DFT results

r2SCAN predicts that Heusler HfCo2Ga has a D(E) averaged from about 0.4 eV below to about 0.4 eV above E_F of 0.378 states/eV per atom, a spin polarization ratio near the Fermi energy of 62.75 % and a maximum atom-resolved spin moment of 0.732 μB. r2SCAN gives Pt3Cu2Ga [Cmmm, No. 65] a Pt 5d partial density of states at the Fermi level per eV per Pt atom of 0.28, a Cu 3d partial density of states at the Fermi level per eV per Cu atom of 0.18, a Ga 4s partial density of states at the Fermi level per eV per Ga atom of 0.047 and a Ga 4p partial density of states at the Fermi level per eV per Ga atom of 0.21. HSE06 gives C5H5Br3GaN [P2_1/c, No. 14] a calculated bandgap of 4.83 eV. r2SCAN with HSE06 band edges predicts that Pb on Bi's site in Bi3ScO6 [R-3] has an ε(-/+) − E_v of 1.00 eV and an E_c − ε(-/+) of 2.46 eV. PBEsol gives Pt6Ag2B [Fm-3m] (remark: without LO-TO splitting) a maximum zone-center phonon frequency (no LO-TO splitting) of 586 1/cm. r2SCAN predicts that Ca3Tl [Fm-3m, No. 225] has a K_0 of 24 GPa. r2SCAN predicts that the (110) surface of Ba3SrIr2O9 [C2/c] (ending in half a plane of Ba2Sr2 over O) has a surface energy of 0.94 J/m². r2SCAN gives CaSc3Ru2 [P4/mmm, No. 123] an interband part of Im ε(ω) at a photon energy of 3 eV of 9.8 and an interband part of Im ε(ω) at a photon energy of 5 eV of 8.7.